We ran r2SCAN+SOC on ScZn3 (Pm-3m, no. 221) and found that its unit cell volume (4 atoms) is 65.67 Å³.

When ordered Rb0.8K1.2TlCl3 (Immm, no. 71) is calculated with r2SCAN+rVV10, the conventional cell volume is 1933 Å³ and the number of atoms in the cell is 60.

When Cs2O5Pu (P4/mmm, no. 123) is calculated with r2SCAN+rVV10, the volume of the unit cell is 186.2 Å³ and the number of formula units Z is 1.

When LaMnRhGe2 (I-4m2) is calculated with r2SCAN meta-GGA, the conventional cell volume (Z = 2) is 189.3 Å³ and the volume per atom is 18.93 Å³.

We ran r2SCAN meta-GGA on Mg2Cd5HgS8 (Fmm2) and found that its volume of the unit cell is 1586 Å³ and its number of formula units Z is 4.

When Ba3O2P2Te6 (P-3m1, no. 164) is calculated with r2SCAN+rVV10, the cell volume V (13 atoms) is 441.0 Å³.

We ran PET-OMAD-S (machine-learned potential) on CCuN2 (R-3m, no. 166) and found that its cell volume (hexagonal axes) is 117.7 Å³ and its number of formula units Z is 3.

When PdPt7 (Fm-3m, no. 225) is calculated with OFR2, the unit cell volume (Z = 4) is 481.1 Å³.

When orthorhombic BaSi2 is calculated with r2SCAN meta-GGA, the unit cell volume is 707.5 Å³, the number of formula units Z is 8 and the volume per atom is 29.48 Å³.

When Al5GaP6 (Pmm2, no. 25) is calculated with GFN1-xTB (tight binding), the unit cell volume (12 atoms) is 259.0 Å³.

When AgCl6Cs2Sc (Fm-3m, no. 225) is calculated with r2SCAN+rVV10, the volume of the conventional unit cell (40 atoms) is 1117 Å³ and the volume per atom is 27.93 Å³.

We ran r2SCAN+rVV10 on CsKSb (Pnma, no. 62) and found that its conventional cell volume is 1006 Å³ and its number of formula units Z is 8.

We ran r2SCAN+rVV10 on MoSe6V2 (P-31m, no. 162) and found that its cell volume V is 184.2 Å³ and its number of formula units Z is 1.

When CuP2YZn (P3m1, no. 156) is calculated with r2SCAN meta-GGA, the volume of the unit cell is 88.55 Å³ and the number of formula units Z is 1.

When BiGaO3 (Cm, no. 8) is calculated with r2SCAN meta-GGA, the unit cell volume (10 atoms) is 130.3 Å³.

When FIn2Li3Se4 (P-421m, no. 113) is calculated with r2SCAN meta-GGA, the volume of the conventional unit cell is 1819 Å³ and the number of formula units Z is 8.

We ran HSE06 hybrid DFT on Ni2In-type F2Sr and found that its unit cell volume (6 atoms) is 86.30 Å³.

We ran r2SCAN meta-GGA on rock-salt MnN (Fm-3m) and found that its conventional cell volume (8 atoms) is 73.44 Å³ and its volume per atom is 9.180 Å³.

We ran DFT (PBEsol) on FeS4Zn3 (I-42m, no. 121) and found that its cell volume V (Z = 2) is 304.0 Å³.

We ran r2SCAN+U on Fe38O39 (P-1, no. 2) and found that its unit cell volume is 790.8 Å³ and its number of atoms in the cell is 77.

We ran r2SCAN+U on HfO4Sn (Cmmm, no. 65) and found that its volume of the conventional unit cell is 148.2 Å³ and its number of atoms in the cell is 12.

We ran PET-OMat-S (machine-learned potential) on CoTi2Zn (P4/mmm, no. 123) and found that its volume of the conventional unit cell (4 atoms) is 57.40 Å³.

When Zr5Al2C3 (R-3m) is calculated with DFT (PBE), the cell volume (hexagonal axes) is 502.3 Å³ and the number of formula units Z is 3.

We ran DFT (PBE) on Ga3Al2Sb5 (R3m) and found that its volume of the conventional unit cell (hexagonal axes) is 903.3 Å³ and its number of formula units Z is 3.

We ran r2SCAN meta-GGA on InPaRh2 (I4/mmm, no. 139) and found that its cell volume is 150.3 Å³, its number of formula units Z is 2 and its volume per atom is 18.79 Å³.

When Fe2MnGa (I4/mmm) is calculated with r2SCAN meta-GGA, the volume of the conventional unit cell (8 atoms) is 105.0 Å³ and the volume per atom is 13.13 Å³.

We ran r2SCAN meta-GGA on Li2AlBS4 (I-4) and found that its unit cell volume (16 atoms) is 277.8 Å³.

We ran r2SCAN meta-GGA on MgAg2 (Cmcm) and found that its volume of the conventional unit cell is 212.2 Å³ and its number of formula units Z is 4.

When BrCoTe (P21/m, no. 11) is calculated with rev-vdW-DF2, the unit-cell volume (Z = 2) is 136.2 Å³ and the volume per atom is 22.69 Å³.

When In2Ga3P4Sb (Cm) is calculated with DFT (PBEsol), the cell volume (20 atoms) is 474.3 Å³.

We ran DFT (PBE) on AlInPSb (R3m, no. 160) and found that its cell volume (hexagonal axes) is 334.6 Å³ and its number of formula units Z is 3.

When ordered K0.5Li0.5CuBr2 (I222, no. 23) is calculated with PET-OMat-S (machine-learned potential), the conventional cell volume is 473.2 Å³ and the number of atoms in the cell is 16.